Computed values

Al₂₅Si₁₂.₅O₆₂.₅ glass (at.%), Cu interstitial
functional: DFT-HSE06
remark: this method missed its lab check; a learned potential made the glass; HSE06 spreads holes too much in silica; often inside a band
SD of vertical charge transition level from E_VBM across defect sites (q: +1 → +2): 0.36 eV